Calculations on 67.5ZrO2–32.5Nb2O5 glass (mol%) with r2SCAN+rVV10 (remark: a learned potential made the glass) yield a density of 5.009 g/cm³, a Young's modulus of 108.029 GPa, a mean coordination of the cations of 6.245, a mean bond length of 2.068 Å and a formation energy of -3.236 eV/atom.
With r2SCAN, we obtain for F10K4Np in I4/m, #87 a magnetisation of 0.044 T and a spin polarisation at Fermi level of 100 %.
Calculations on Ca2K2O7Si2 in P-31m, #162 with r2SCAN yield a volume of 13 Å³/atom.
With r2SCAN+U+rVV10 shifted to the HSE06 gap, we obtain for Br2CoF2Rb2 in C2/m, #12 a refractive index at long wavelengths of 1.67, an electronic permittivity of 2.78, a refractive index at 589 nm of 1.69, a birefringence at long wavelengths of 0.074, a birefringence at 589 nm of 0.083 and a Abbe number of 43.
Calculations on Al2NbTa in Cmmm, #65 with r2SCAN+rVV10 (remark: doubtful: it includes the strain energy of another functional's geometry) yield a formation energy of -0.3 eV/atom.
Calculations on C12H6N18ORb2 in C2/c, #15 with r2SCAN+rVV10 shifted to the HSE06 gap yield a refractive index at 589 nm (at 19° from c) of 1.63, a refractive index at 589 nm (along b) of 1.69 and a refractive index at 589 nm (at 40° from a) of 2.13.
Calculations on In2S3 in Imm2 (+2% uniaxial strain along [100]) with PBEsol+D3(BJ) yield an energy relative to the unstrained cell of 1.583 meV/atom and a uniaxial stress, positive in tension of 1.151 GPa.
Calculations on SrNi2Ti2O7 in Fmm2 with r2SCAN+U yield a formation energy of -2.6 eV/atom.
Calculations on lithium pyroarsenate (Li4As2O7) in P-1, #2 with r2SCAN yield a formation energy of -1.9 eV/atom.
With r2SCAN, we obtain for TlCuFeSe2 in I-4m2 an energy above hull of 45 meV/atom, a cohesive energy of 3.49 eV/atom, a density of 7.20 g/cm³ and a formation energy with spin-orbit coupling of -0.317 eV/atom.
Calculations on Co2Fe3O24P6Ti in R3, #146 with r2SCAN+U yield an electrons per atom (filled shells, P 3p) of 1.0, a band centre from the valence band top (filled shells, P 3p) of -5.22 eV, an electrons per atom (filled shells, O 2p) of 5.1 and a band centre from the valence band top (filled shells, O 2p) of -3.02 eV.
Calculations on CrO6TaZr in P4_2nm, #102 with r2SCAN+U (remark: without LO-TO splitting) yield a highest zone-center phonon of 830 cm-1.